Computed values

delta1-molybdenum mononitride by HSE06 -> conventional cell volume 19.69 Å³, number of atoms in the cell 2
vanadium diboride [#166] by SevenNet-0 (machine-learned potential) -> unit cell volume (hexagonal axes, Z = 6) 153.8 Å³
Ba3I5Cl [#12] by GGA-PBE -> volume of the conventional unit cell (Z = 4) 1828 Å³, volume per atom 50.77 Å³
Li4Cr3F12 [Pnnn] by r²SCAN+U -> conventional cell volume (Z = 2) 411.5 Å³